Task: estimate the r2SCANh result for RuCuBa2O6 (P63/mmc).
Answer: unit cell volume 524.8 Å³ and number of atoms in the cell 40

Task: estimate the SevenNet-0 (machine-learned potential) result for CuCr3 (Cmmm).
Answer: unit cell volume (Z = 2) 92.85 Å³ and volume per atom 11.61 Å³

Q: What does LDA give for Cs4Li2PBi (Amm2)?
A: The unit cell volume is 581.4 Å³ and the number of atoms in the cell is 16.

Task: estimate the r²SCAN result for Cr2C (Pnnm).
Answer: unit cell volume 63.54 Å³ and number of formula units Z 2

Task: estimate the HSE12s result for Zn4TiZr (F-43m).
Answer: unit cell volume 389.6 Å³ and number of formula units Z 4

Task: estimate the GGA-PBE result for beta-brass (ZnCu).
Answer: unit cell volume 25.85 Å³ and number of formula units Z 1

Q: What does GGA-PBE give for HfZrSr2O6 (P4/mmm)?
A: The unit cell volume is 143.6 Å³, the number of formula units Z is 1 and the volume per atom is 14.36 Å³.

Q: What does r²SCAN give for Bi3Co3Nb2Mg (Cc)?
A: The unit cell volume is 671.8 Å³, the number of formula units Z is 4 and the volume per atom is 18.66 Å³.